Crystal, Space group, Method, Energy above hull (E_hull) [meV per atom], Atomization energy per atom [eV per atom], Density ρ [g cm⁻³]
K2ZrNb6Cl18, R-3, r2SCAN meta-GGA, 31, 4.27, 3.56